SrPtAl2 (space group R-3m) by rVV10 (remark: doubtful: it includes the strain energy of another functional's geometry) -> energy of formation -0.70 eV per atom
LiBa3US6 (space group R-3c) by r2SCAN+rVV10 shifted to the HSE06 gap -> refractive index at long wavelengths 2.25, electronic permittivity 5.07, refractive index at 589 nm 2.37, birefringence at long wavelengths 0.011, birefringence at 589 nm 0.009, onset of direct absorption at 1 per μm 3.18 eV
MgB<sub>2</sub>O<sub>4</sub> (magnesium metaborate) (space group Pbcn, #60), for T = 300 K by r2SCAN -> median free path (heat carriers) 6.2 nm, median speed (heat carriers) 3.8 km/s, median lifetime (heat carriers) 1.9 ps
N9 Sb1 (space group R-3, #148), at 1 GPa by r2SCAN+rVV10 -> calculated smallest direct gap 3.089 eV